{"formula": "Hg₂SeTe", "sg": "Cm, monoclinic", "xc": "r²SCAN", "formation energy from the elements [eV atom⁻¹]": -0.21}
{"formula": "Y5Ru2O12", "sg": "C2/m", "xc": "r²SCAN", "phonon mean free path at which the normalized cumulative κL reaches 0.5 (BTE with r2SCAN, T = 300 K) [nm]": 71.9, "4ph scattering rate Γ_4ph normalised by the total rate for heat-carrying modes at room temperature (BTE with r2SCAN force constants) [%]": 3.1, "r2SCAN lattice thermal conductivity to linear CTE ratio κL/α at room temperature [MW/m]": 1.66}
{"formula": "CsGe₆Te₆Ti₆", "sg": "Fmmm, orthorhombic", "xc": "r²SCAN", "ρ [g/cm3]": 5.29, "E_compound − E_competing phases [meV/atom]": 16, "atomization energy per atom [eV atom⁻¹]": 4.15, "total DOS at the Fermi energy [per eV per atom]": 0.34}
{"formula": "K2IrO4", "sg": "C2/m", "xc": "r²SCAN", "effective mass of electrons along the crystallographic b axis [m_e]": 2.1, "electron effective mass at 5° from the c axis [m_e]": 5.5, "electron effective mass m* along a direction tilted 5° from the reciprocal axis a* [m_e]": 46}
{"formula": "Lu₃O₇Ta", "sg": "C222₁, orthorhombic", "case": "p-type transport", "xc": "HSE06 + SOC", "thermopower at 900 K for a doping level of 1e+18 cm⁻³ [μV K⁻¹]": 760, "thermopower at 900 K for a doping level of 1e+19 cm⁻³ [μV K⁻¹]": 562, "thermopower at 900 K for a doping level of 1e+20 cm⁻³ [μV K⁻¹]": 366, "thermopower at 900 K for a doping level of 1e+21 cm⁻³ [μV K⁻¹]": 185}
{"formula": "Mg2PaPuO8", "sg": "Cmmm", "xc": "HSE06", "calculated direct band gap [eV]": 2.24}
{"formula": "Sb₂SiSr₅", "sg": "Pnma, orthorhombic", "xc": "r²SCAN+rVV10", "a-axis hole mass mh,a [m_e]": 0.74, "effective mass of holes in the c direction [m_e]": 2.7, "effective mass of holes in the b direction [m_e]": 3.2}
{"formula": "GdPZr", "sg": "I4/mmm, tetragonal", "xc": "r²SCAN", "bulk modulus B0 [GPa]": 97}
{"formula": "LaO₄V", "sg": "I4₁/a, tetragonal", "case": "started as C2/c", "xc": "HSE06+BSE", "remark": "doubtful", "exciton binding energy (lowest direct state) [eV]": 1.233, "lowest bright exciton energy [eV]": 3.840, "index of refraction at 589 nm (excitons included)": 2.260}
{"formula": "Au₃RbSe₂", "sg": "P3̄m1, trigonal", "case": "electrons in the conduction band", "xc": "r²SCAN + SOC", "thermopower at 600 K for a doping level of 1e+18 cm⁻³ [μV K⁻¹]": -539, "thermopower at 600 K for a doping level of 1e+19 cm⁻³ [μV K⁻¹]": -344, "thermopower at 600 K for a doping level of 1e+20 cm⁻³ [μV K⁻¹]": -173, "thermopower at 600 K for a doping level of 1e+21 cm⁻³ [μV K⁻¹]": -79}
{"formula": "chalcopyrite As₂CdGe", "xc": "PBEsol", "mean atomic volume [A^3/atom]": 25.0}
{"formula": "CaCuSe₂TeY", "sg": "Cmcm, orthorhombic", "case": "La-on-Ca substitution, in the growth that favours it most", "xc": "r²SCAN+rVV10 with HSE06 band edges", "formation energy in the +1 charge state with the Fermi level at the valence band maximum [eV]": -0.35, "formation energy in the 0 charge state with the Fermi level at the valence band maximum [eV]": 1.08}
{"formula": "a-O-Ge (33.3 at.% Ge, balance O)", "case": "H interstitial defect, mean over sites", "xc": "HSE06", "remark": "this method missed its lab check; a learned potential made the glass", "vertical transition level (0 → +1) relative to the valence band maximum [eV]": 1.58, "vertical transition level (0 → +1), depth below the conduction band minimum [eV]": 3.60, "vertical transition level (-1 → 0) relative to the valence band maximum [eV]": 2.20, "vertical transition level (-1 → 0), depth below the conduction band minimum [eV]": 3.04}
{"formula": "CoO₄S", "sg": "Pnma, orthorhombic", "xc": "r²SCAN+U", "bulk modulus divided by modulus of rigidity": 1.88, "longitudinal sound velocity [km/s]": 6.19, "shear-wave speed cs [km/s]": 3.45, "mean acoustic wave velocity [km/s]": 3.84, "Debye temperature (ΘD) [K]": 508, "κL,min [W/mK]": 1.4}
{"formula": "SrSnP", "sg": "P4/nmm", "xc": "MACE-MPA-0 (machine-learned potential)", "wavenumber of the lowest-lying optical phonon at the Brillouin zone centre (negative if imaginary) [cm^-1]": 39.34}
{"formula": "CeRuSi₃", "sg": "I4mm, tetragonal", "case": "(1 0 0)-oriented surface, 6.2 Å film", "xc": "PBEsol", "electron work function [eV]": 4.14}